DFT results

ScMg3Cu8 (P3m1) was studied in r²SCAN, where its volume of the conventional unit cell equals 169.9 Å³ and its number of atoms in the cell equals 12.
ScHfTi2C4 (P2/m) was studied in SevenNet-l3i5 (machine-learned potential), where its volume of the conventional unit cell equals 90.90 Å³ and its number of atoms in the cell equals 8.
Within r²SCAN+rVV10, Ga2Sb4O8S (P-42_1c) is found to have a volume of the conventional unit cell of 434.4 Å³, a number of atoms in the cell of 30 and a volume per atom of 14.48 Å³.
Ti2Ta (Cmcm) was studied in OFR2, where its volume of the conventional unit cell (Z = 4) equals 207.8 Å³.
Within rMS-RPBEl, rock-salt chromium mononitride (remark: not the ground state; doubtful) is found to have a volume of the conventional unit cell of 74.17 Å³ and a number of formula units Z of 4.
Within r²SCAN+rVV10, K5ZnO2Te (P4/mmm) is found to have a volume of the conventional unit cell (9 atoms) of 261.5 Å³ and a volume per atom of 29.06 Å³.
In3Al2P3As2 (Cm) was studied in PET-OMat-S (machine-learned potential), where its volume of the conventional unit cell equals 501.2 Å³, its number of atoms in the cell equals 20 and its volume per atom equals 25.06 Å³.
Within PBEsol, ordered SrSe0.25Te0.75 (Cmmm) is found to have a volume of the conventional unit cell (16 atoms) of 553.1 Å³ and a volume per atom of 34.57 Å³.
Within SevenNet-l3i5 (machine-learned potential), AgSrCO3F (P-6m2) is found to have a volume of the conventional unit cell of 109.6 Å³ and a number of atoms in the cell of 7.
Within GFN1-xTB (tight binding), ScGa3O6 (Cm) is found to have a volume of the conventional unit cell of 215.3 Å³ and a number of atoms in the cell of 20.
Mg5Rh2Ag (Pbam) was studied in r²SCAN, where its volume of the conventional unit cell equals 268.6 Å³ and its number of formula units Z equals 2.
CrRuFeGa (F-43m) was studied in PBEsol, where its volume of the conventional unit cell equals 194.8 Å³ and its number of formula units Z equals 4.
Within PBEsol, HfZrSe4 (P2_1/m) is found to have a volume of the conventional unit cell of 268.5 Å³, a number of formula units Z of 2 and a volume per atom of 22.38 Å³.
Within MACE-MPA-0 (machine-learned potential), pyrochlore TaAgO3 is found to have a volume of the conventional unit cell of 1171 Å³, a number of atoms in the cell of 80 and a volume per atom of 14.64 Å³.
CeScSi-type GdTiGe was studied in r²SCAN, where its volume of the conventional unit cell (12 atoms) equals 258.0 Å³.
Within PET-OMat-S (machine-learned potential), BiSb3SeTe5 (Cm) is found to have a volume of the conventional unit cell of 701.3 Å³ and a number of formula units Z of 2.
Within PBE, VMn2BAs (Cmcm) is found to have a volume of the conventional unit cell of 238.2 Å³ and a number of formula units Z of 4.
Rh5Cd (P4/mmm) was studied in PBEsol, where its volume of the conventional unit cell equals 85.73 Å³ and its number of formula units Z equals 1.
Within PBEsol, NaInHfF6 (P312) is found to have a volume of the conventional unit cell (Z = 1) of 163.1 Å³.
Within MACE-MPA-0+D3(BJ) (machine-learned potential), Lu3TaO7 (Cmmm) is found to have a volume of the conventional unit cell (22 atoms) of 281.7 Å³.
Bi3AsTe6 (R3m) was studied in r²SCAN, where its volume of the conventional unit cell (hexagonal axes) equals 1038 Å³ and its number of formula units Z equals 3.
YC3N5 (P2/m) was studied in r²SCAN+rVV10, where its volume of the conventional unit cell equals 989.3 Å³ and its number of atoms in the cell equals 72.
Within PET-MAD-S 1.6 (machine-learned potential), Y5TiN6 (C2/m) is found to have a volume of the conventional unit cell (Z = 2) of 331.4 Å³.
Within PET-OMat-S (machine-learned potential), Sc2FeAl4Ge2 (I4/mmm) is found to have a volume of the conventional unit cell of 310.5 Å³ and a number of formula units Z of 2.
Within r²SCAN, Cs6Al4O8(O2) (Imm2) is found to have a volume of the conventional unit cell of 843.6 Å³ and a number of formula units Z of 2.
Within PBEsol, Zr2NiPt (Pmc2_1) is found to have a volume of the conventional unit cell of 140.3 Å³ and a number of atoms in the cell of 8.
Within r²SCAN, LiMo2BO8 (P2) is found to have a volume of the conventional unit cell of 286.3 Å³ and a number of formula units Z of 2.
Within r²SCAN, V6Ga2N (P-3m1) is found to have a volume of the conventional unit cell (9 atoms) of 113.3 Å³.
Ti4CrMoNi2 (P4/mmm) was studied in HSE06, where its volume of the conventional unit cell (Z = 1) equals 112.1 Å³ and its volume per atom equals 14.02 Å³.
Within r²SCAN, CeAuSb (P6_3/mmc) is found to have a volume of the conventional unit cell of 317.9 Å³ and a number of formula units Z of 4.
Within MACE-MPA-0 (machine-learned potential), LaAlNb2O8 (Cm) (remark: doubtful: it relaxed to a cell whose proportions differ from the given one's by over 8%) is found to have a volume of the conventional unit cell of 357.8 Å³ and a number of formula units Z of 2.
wurtsalt ZnZrN2 (P3m1) was studied in r²SCAN, where its volume of the conventional unit cell (Z = 1) equals 49.12 Å³ and its volume per atom equals 12.28 Å³.